We ran r²SCAN on the Ga-Sn compound GaSn in Pm-3m, cubic and found that its ⟨V$_{Bader}$⟩(Ga) is 20.2 Å^3 and its ⟨V$_{Bader}$⟩(Sn) is 25.5 Å^3.